First-principles data

According to DFT-r2SCAN, Au3Ag (Pmm2) has a cell volume of 70.00 Å³ and a number of atoms in the cell of 4. At the DFT-PBEsol level, PbHg2ZnTe4 (P-4m2) shows a cell volume of 283.2 Å³ and a number of atoms in the cell of 8. At the DFT-PBEsol level, Ir4Rh3 (I4/mmm) shows a cell volume (14 atoms) of 193.7 Å³. According to PET-OMat-S (machine-learned potential), TlGa3Te4S4 (P1) has a cell volume of 336.4 Å³ and a number of atoms in the cell of 12. At the DFT-r2SCAN level, Pr4Te3I (I4/mmm) shows a cell volume of 528.2 Å³, a number of atoms in the cell of 16 and a volume per atom of 33.01 Å³. According to PBEsol, at 300 K with vibrations, on the crystal relaxed again in that, rock-salt KCl (Fm-3m) has a cell volume of 252.6 Å³ and a number of atoms in the cell of 8. According to DFT-r2SCAN, Li2RuO4 (Pc) has a cell volume of 184.8 Å³ and a number of atoms in the cell of 14. At the DFT-r2SCAN level, Sc4Ge2N (I4/mmm) shows a cell volume of 255.8 Å³ and a number of formula units Z of 2.